Computed values

formula, symmetry, method, result
K5EuMo4O16, "P2/m, monoclinic", r2SCAN, ΔE_hull 0.0 meV/atom; E_coh 5.24 eV atom⁻¹; mass per unit volume 3.78 g/cm^3
K2NpO2Br4, "C2/m, monoclinic", r²SCAN+U, ΔE_hull 54 meV/atom; mass per unit volume 4.18 g/cm^3
In3CrO6, "R-3, rhombohedral", r²SCAN+U, ΔE_hull 13 meV/atom; mass per unit volume 6.68 g/cm^3
Na2Pb3ThS6, "C2/m, monoclinic", r²SCAN+rVV10, ΔE_hull 8 meV/atom; E_coh 4.32 eV atom⁻¹; mass per unit volume 6.01 g/cm^3; formation energy E_f calculated with spin–orbit coupling (SOC) -1.219 eV atom⁻¹